Computed values

Sc$_{2}$CoAl$_{4}$Ge$_{2}$ [#139] / r²SCAN / a-axis resistivity at room temperature 18 μΩ cm / ρ$_{c}$(300 K) 58 μΩ cm
Zr$_{3}$InH$_{2}$ [#40] / r²SCAN / ΔH$_{f}$ -0.44 eV/atom
ScMg [P4/nmm] / r²SCAN / mean Bader atomic volume of scandium 19.6 Å3 / mean Bader atomic volume of magnesium 25.6 Å3
Y10RuZn3 [P63/mmc] / r²SCAN / magnetisation μ$_{0M}$ 0.035 T / degree of spin polarisation at the Fermi energy 3 %
Ba$_{3}$Sc$_{2}$H$_{2}$O$_{5}$ [#139] / r²SCAN / V$_{zz}$ at the Sc nucleus 4.75 ×10²¹ V/m² / asymmetry parameter η of the Sc EFG tensor 0.00 / unsigned quadrupole coupling constant (QCC) of Sc 25.3 MHz / frequency of the uppermost Sc NQR line 5.42 MHz / V$_{zz}$ at the H nucleus 0.083 ×10²¹ V/m² / asymmetry parameter η of the H EFG tensor 0.00
LiTa$_{3}$O$_{8}$ [#15] / GW (G0W0@r2SCAN) / calculated direct gap E$_{g}$^dir 5.45 eV / renormalisation factor Z at the valence-band maximum 0.76 / Z(CBM) 0.81 / calculated band gap with SOC 5.31 eV / calculated lowest direct energy gap with spin–orbit effects 5.42 eV
Cs$_{3}$Li$_{2}$PuBr$_{9}$ [#164] / r2SCAN+rVV10 / CBM effective mass 30.00 mₑ
(10-12)-oriented molybdenum triboride surface [#166] / GGA-PBEsol / γ$_{surf}$ 3.28 J/m2